Simulation summary

Within r²SCAN, In7GaO12 [C2/c] is found to have a maximum phonon frequency of 639 1/cm, an arithmetic mean of the phonon frequencies of 333 1/cm, a TD derived from the average phonon frequency of 639 K, a largest gap in the phonon spectrum of 0 1/cm, a phonon zero-point energy EZP of 61.9 meV per atom and a constant-volume specific heat capacity at 298 K of 0.370 kJ/(kg K).
amorphous As17Se83 was studied in r2SCAN+rVV10 (remark: a learned potential made the glass; this method failed its lab check; its conductivities tend to be low), where its AF thermal conductivity at 100 K equals 0.130 W/(m·K), its AF thermal conductivity at 150 K equals 0.137 W/(m·K), its AF thermal conductivity at 200 K equals 0.140 W/(m·K), its AF thermal conductivity at 250 K equals 0.141 W/(m·K), its AF thermal conductivity at 400 K equals 0.143 W/(m·K) and its AF thermal conductivity at 500 K equals 0.143 W/(m·K).
Within r²SCAN, the (118) surface of Sc2GaSn3 [I41/amd] is found to have a surface formation energy of 0.9 J/m2.
CdLaPd [P-62m] was studied in r²SCAN, where its bulk modulus K equals 76 GPa.
Within time-dependent r2SCAN, GaMnS4Sc [Pnma] is found to have a TDDFT principal electron energy-loss peak position of 19.3 eV.
Within r2SCAN+U, FeMnO8P2 [Pmc21] is found to have a me* along a of 0.98 m_0, an effective mass of electrons along the crystallographic b axis of 7.3 m_0 and an electron effective mass along [001] of 11 m_0.
BrCa4ClH6 [C2/m] was studied in r²SCAN, where its static dielectric constant ε0 equals 13.
Within HSE06, Co2Ga3Mn [P4/mmm] (under biaxial strain of -2.4% in the (110) plane) is found to have an atomic volume of 13 Å³ per atom.
Within MS-B86bl, Lu3ScZr2 [P-62m] is found to have an average DOS within approximately ±0.2 eV of the Fermi level of 1.408 states/eV per atom.
Within r2SCAN with spin–orbit coupling, free holes in AlAsO3 [R-3] is found to have a (PF/τ)_max (300 K) of 4.7 ×10¹⁰ W/(m K² s), a (PF/τ)_max (600 K) of 12 ×10¹⁰ W/(m K² s) and a (PF/τ)_max (900 K) of 18 ×10¹⁰ W/(m K² s).
SSeSn3Te [P21/m] was studied in r2SCAN+rVV10, where its avg. Bader charge (Sn) equals 0.86 e, its avg. Bader charge (Te) equals -0.72 e, its avg. Bader charge (Se) equals -0.84 e and its avg. Bader charge (S) equals -1.00 e.
Within r2SCAN+rVV10, cubic HoTl(111)/fcc Cu(111), fit 2 is found to have a separation work of 2.41 J/m2, a shortest interatomic distance across the interface of 2.67 Å and a junction contact potential of -0.732 eV.
CaGaMgPt [Cmc21] was studied in r²SCAN, where its unscreened Drude plasma energy equals 4.40 eV, its lowest of the three principal unscreened plasma energies equals 2.34 eV, its first (lowest) plasmon energy equals 12.00 eV, its LSPR quality factor −ε′/ε″ (λ = 633 nm) equals 0.86, its absorptance averaged over the solar spectrum in the opaque limit equals 38 % and its T_vis of a 10 nm film equals 42 %.
In6PdSr [P4/mmm] was studied in r²SCAN, where its shear elastic modulus equals 20.8 GPa, its elastic modulus equals 55.3 GPa, its lateral contraction ratio ν equals 0.33, its mass per unit volume equals 7.06 g cm⁻³, its bulk modulus equals 53.3 GPa and its universal anisotropic index equals 0.12.
Within DSH, Cl6MgSrTl2 [R-3] is found to have a theoretical Eg (direct) of 6.784 eV.
InNi2Si4Y4 [C2/m] was studied in r²SCAN, where its L* (CIELAB colour) equals 76, its CIE a* equals 0.00, its colour coordinate b* equals 4 and its C* value in CIELAB color space equals 4.
β-B2CaH8 [P42/m] was studied in r²SCAN, where its me* (DOS) equals 2.5 m_0, its CB effective density of states at 300 K equals 9.8e+19 cm⁻³, its E_CB2 − E_CB1 equals 0.04 eV, its effective mass (holes) equals 1.2 m_0, its hole density-of-states effective mass equals 1.1 m_0 and its effective density of states at the valence band edge at 300 K equals 3.1e+19 cm⁻³.
Within PBEsol+DMFT, GaNiW6 [Pm-3] is found to have a highest long-lived on-site d-electron moment in the paramagnetic (PM) phase of 0.095 Bohr magnetons, a highest instantaneous on-site magnetic moment of the d electrons of 1.099 Bohr magnetons and a quasiparticle mass enhancement of 1.096.
Within r²SCAN, AgGaGeS4 [P1] is found to have an E_f of -0.5 eV per atom.
Within vdW-DF, parkerite-type Bi2Pd3Se2 (-1.5% uniaxial strain parallel to [001]) is found to have an atomic volume of 24 Å³ per atom.
Within r²SCAN, ordered BeSe0.5S0.5 [P-4m2] is found to have a stiffness coefficient c11 of 182 GPa, a stiffness coefficient c12 of 24.6 GPa, a stiffness coefficient c13 of 57.5 GPa, a stiffness coefficient c33 of 148 GPa, a stiffness coefficient c44 of 78.1 GPa and a stiffness coefficient c66 of 45.6 GPa.
YCu4P3 [P4/mmm] was studied in r²SCAN, where its electric field gradient Vzz at Y equals -0.29 ×10²¹ V/m², its quadrupole asymmetry parameter for yttrium equals 0.00, its electric field gradient Vzz at Cu equals 1.72 ×10²¹ V/m², its quadrupole asymmetry parameter for copper equals 0.63, its size of the Cu NMR quadrupolar coupling CQ equals 9.13 MHz and its highest Cu NQR frequency equals 4.86 MHz.
Within r2SCAN+rVV10, a nanosheet of NbSeTi [P4/nmm] (1 ML) is found to have an energy of cleavage of 0.5 J/m2.
CuO [P3m1] was studied in LDA, where its theoretical Eg equals 0.0 eV.